{"compound": "Co5 Mn1", "space_group": "Cmmm", "method": "r²SCAN", "⟨V_Bader⟩(Mn) [Å^3]": 10.5, "⟨V_Bader⟩(Co) [Å^3]": 11.5}
{"compound": "Ba2 O6 Rh1 Zn1", "space_group": "Fm3̄m", "method": "r²SCAN", "⟨V_Bader⟩(Ba) [Å^3]": 20.9, "⟨V_Bader⟩(Zn) [Å^3]": 8.4, "⟨V_Bader⟩(Rh) [Å^3]": 9.5, "⟨V_Bader⟩(O) [Å^3]": 12.0}
{"compound": "B2 Ce3 N3 Ni2", "space_group": "I4/mmm", "method": "r²SCAN", "⟨V_Bader⟩(Ce) [Å^3]": 17.4, "⟨V_Bader⟩(Ni) [Å^3]": 11.8, "⟨V_Bader⟩(B) [Å^3]": 6.7, "⟨V_Bader⟩(N) [Å^3]": 13.4}
{"compound": "Al12 Mn1 Ni1", "space_group": "Amm2", "method": "r²SCAN", "⟨V_Bader⟩(Mn) [Å^3]": 27.6, "⟨V_Bader⟩(Ni) [Å^3]": 27.1, "⟨V_Bader⟩(Al) [Å^3]": 12.9}
{"compound": "Cu1 Pd1 Rh1 Sb1", "space_group": "F4̄3m", "method": "r²SCAN", "⟨V_Bader⟩(Rh) [Å^3]": 16.5, "⟨V_Bader⟩(Pd) [Å^3]": 15.9, "⟨V_Bader⟩(Cu) [Å^3]": 11.4, "⟨V_Bader⟩(Sb) [Å^3]": 16.8}
{"compound": "Cu1 Ga1 Si2 Sr1", "space_group": "I4̄m2", "method": "r²SCAN", "⟨V_Bader⟩(Sr) [Å^3]": 17.6, "⟨V_Bader⟩(Cu) [Å^3]": 15.9, "⟨V_Bader⟩(Ga) [Å^3]": 17.1, "⟨V_Bader⟩(Si) [Å^3]": 20.7}
{"compound": "Sc2ZrNi4Ge4", "space_group": "Immm", "method": "r²SCAN", "⟨V_Bader⟩(Sc) [Å^3]": 10.5, "⟨V_Bader⟩(Zr) [Å^3]": 14.7, "⟨V_Bader⟩(Ni) [Å^3]": 13.5, "⟨V_Bader⟩(Ge) [Å^3]": 18.5}
{"compound": "C₉H₁₂N₆O₅", "space_group": "P1̄", "method": "r²SCAN+rVV10", "⟨V_Bader⟩(C) [Å^3]": 6.5, "⟨V_Bader⟩(H) [Å^3]": 4.3, "⟨V_Bader⟩(O) [Å^3]": 16.8, "⟨V_Bader⟩(N) [Å^3]": 13.0}
{"compound": "Cr1 O4 V2", "space_group": "I4₁/a", "method": "r²SCAN+U", "⟨V_Bader⟩(Cr) [Å^3]": 10.9, "⟨V_Bader⟩(V) [Å^3]": 8.0, "⟨V_Bader⟩(O) [Å^3]": 11.9}
{"compound": "LiEuMo2O8", "space_group": "P2/c", "method": "r²SCAN", "⟨V_Bader⟩(Li) [Å^3]": 3.4, "⟨V_Bader⟩(Eu) [Å^3]": 15.0, "⟨V_Bader⟩(Mo) [Å^3]": 9.0, "⟨V_Bader⟩(O) [Å^3]": 14.1}
{"compound": "Br6 Rb1 Se2", "space_group": "C2/c", "method": "r²SCAN+rVV10", "⟨V_Bader⟩(Rb) [Å^3]": 28.8, "⟨V_Bader⟩(Se) [Å^3]": 25.2, "⟨V_Bader⟩(Br) [Å^3]": 37.7}
{"compound": "B2 Ir5 Si1 Zn2", "space_group": "P4/mbm", "method": "r²SCAN", "⟨V_Bader⟩(Ir) [Å^3]": 16.7, "⟨V_Bader⟩(Zn) [Å^3]": 10.0, "⟨V_Bader⟩(Si) [Å^3]": 8.4, "⟨V_Bader⟩(B) [Å^3]": 6.0}
{"compound": "Cl2 I2 Mn1 Na2", "space_group": "C2/m", "method": "r²SCAN+U+rVV10", "⟨V_Bader⟩(Na) [Å^3]": 9.6, "⟨V_Bader⟩(Mn) [Å^3]": 12.9, "⟨V_Bader⟩(I) [Å^3]": 50.0, "⟨V_Bader⟩(Cl) [Å^3]": 33.6}
{"compound": "Na2UGeO6", "space_group": "P42/m", "method": "r²SCAN", "⟨V_Bader⟩(Na) [Å^3]": 8.9, "⟨V_Bader⟩(U) [Å^3]": 14.7, "⟨V_Bader⟩(Ge) [Å^3]": 8.0, "⟨V_Bader⟩(O) [Å^3]": 16.6}
{"compound": "B6 Mg2 Mn1", "space_group": "Pbam", "method": "r²SCAN", "⟨V_Bader⟩(Mg) [Å^3]": 4.8, "⟨V_Bader⟩(Mn) [Å^3]": 9.7, "⟨V_Bader⟩(B) [Å^3]": 10.2}
{"compound": "O8 Sr1 Th1 V2", "space_group": "I4̄m2", "method": "r²SCAN", "⟨V_Bader⟩(Sr) [Å^3]": 15.5, "⟨V_Bader⟩(Th) [Å^3]": 17.4, "⟨V_Bader⟩(V) [Å^3]": 7.6, "⟨V_Bader⟩(O) [Å^3]": 16.3}
{"compound": "Ba1 F6 Ge1", "space_group": "R3̄m", "method": "r²SCAN", "⟨V_Bader⟩(Ba) [Å^3]": 22.9, "⟨V_Bader⟩(Ge) [Å^3]": 5.4, "⟨V_Bader⟩(F) [Å^3]": 13.7}
{"compound": "In11 Mg1 Sr1", "space_group": "C2/m", "method": "r²SCAN", "⟨V_Bader⟩(Sr) [Å^3]": 23.6, "⟨V_Bader⟩(Mg) [Å^3]": 7.7, "⟨V_Bader⟩(In) [Å^3]": 29.3}
{"compound": "MoMnRh2", "space_group": "I4/mmm", "method": "r²SCAN", "⟨V_Bader⟩(Mo) [Å^3]": 13.8, "⟨V_Bader⟩(Mn) [Å^3]": 10.5, "⟨V_Bader⟩(Rh) [Å^3]": 16.1}
{"compound": "CaGd4ON4", "space_group": "I4/m", "method": "r²SCAN", "⟨V_Bader⟩(Ca) [Å^3]": 12.0, "⟨V_Bader⟩(Gd) [Å^3]": 15.2, "⟨V_Bader⟩(O) [Å^3]": 14.9, "⟨V_Bader⟩(N) [Å^3]": 16.1}
{"compound": "Hf1 Ni7 P2", "space_group": "I4/mmm", "method": "r²SCAN", "⟨V_Bader⟩(Hf) [Å^3]": 12.1, "⟨V_Bader⟩(Ni) [Å^3]": 11.8, "⟨V_Bader⟩(P) [Å^3]": 13.2}
{"compound": "Ag2 S1 Y6", "space_group": "P2₁/c", "method": "r²SCAN", "⟨V_Bader⟩(Y) [Å^3]": 23.4, "⟨V_Bader⟩(Ag) [Å^3]": 40.7, "⟨V_Bader⟩(S) [Å^3]": 26.9}
{"compound": "Cl6 F1 Mn1 Na4", "space_group": "I4̄m2", "method": "r²SCAN+U+rVV10", "⟨V_Bader⟩(Na) [Å^3]": 9.7, "⟨V_Bader⟩(Mn) [Å^3]": 9.5, "⟨V_Bader⟩(Cl) [Å^3]": 33.2, "⟨V_Bader⟩(F) [Å^3]": 19.1}
{"compound": "Pu1 Rb2 Se4 Zr1", "space_group": "P2/m", "method": "r²SCAN+rVV10", "⟨V_Bader⟩(Rb) [Å^3]": 27.7, "⟨V_Bader⟩(Pu) [Å^3]": 21.9, "⟨V_Bader⟩(Zr) [Å^3]": 15.1, "⟨V_Bader⟩(Se) [Å^3]": 35.4}
{"compound": "Cl6 K2 Li1 V1", "space_group": "Fm3̄m", "method": "r²SCAN+U", "⟨V_Bader⟩(K) [Å^3]": 22.0, "⟨V_Bader⟩(Li) [Å^3]": 3.6, "⟨V_Bader⟩(V) [Å^3]": 9.2, "⟨V_Bader⟩(Cl) [Å^3]": 30.2}
{"compound": "Ce2 Cs2 Mg1 Se6", "space_group": "C2/m", "method": "r²SCAN+rVV10", "⟨V_Bader⟩(Cs) [Å^3]": 38.6, "⟨V_Bader⟩(Ce) [Å^3]": 19.5, "⟨V_Bader⟩(Mg) [Å^3]": 6.5, "⟨V_Bader⟩(Se) [Å^3]": 39.0}
{"compound": "Na4Al3Ge3O12I", "space_group": "P-43n", "method": "r²SCAN", "⟨V_Bader⟩(Na) [Å^3]": 9.5, "⟨V_Bader⟩(Al) [Å^3]": 3.6, "⟨V_Bader⟩(Ge) [Å^3]": 8.0, "⟨V_Bader⟩(O) [Å^3]": 20.0, "⟨V_Bader⟩(I) [Å^3]": 69.2}
{"compound": "Al9 Ir2 Sr1", "space_group": "P6/mmm", "method": "r²SCAN", "⟨V_Bader⟩(Sr) [Å^3]": 21.6, "⟨V_Bader⟩(Ir) [Å^3]": 43.0, "⟨V_Bader⟩(Al) [Å^3]": 13.5}
{"compound": "La2MgCu3Ge4", "space_group": "P-4m2", "method": "r²SCAN", "⟨V_Bader⟩(La) [Å^3]": 22.1, "⟨V_Bader⟩(Mg) [Å^3]": 6.2, "⟨V_Bader⟩(Cu) [Å^3]": 15.8, "⟨V_Bader⟩(Ge) [Å^3]": 23.2}
{"compound": "Ca1 Eu1 In4 Rh2", "space_group": "Amm2", "method": "r²SCAN", "⟨V_Bader⟩(Ca) [Å^3]": 14.4, "⟨V_Bader⟩(Eu) [Å^3]": 20.3, "⟨V_Bader⟩(Rh) [Å^3]": 24.0, "⟨V_Bader⟩(In) [Å^3]": 24.4}
{"compound": "Au5 Mg4 Sr1", "space_group": "P4/mmm", "method": "r²SCAN", "⟨V_Bader⟩(Sr) [Å^3]": 18.2, "⟨V_Bader⟩(Mg) [Å^3]": 5.8, "⟨V_Bader⟩(Au) [Å^3]": 30.2}
{"compound": "Au1 Ca5", "space_group": "Pnma", "method": "r²SCAN", "⟨V_Bader⟩(Ca) [Å^3]": 27.6, "⟨V_Bader⟩(Au) [Å^3]": 68.2}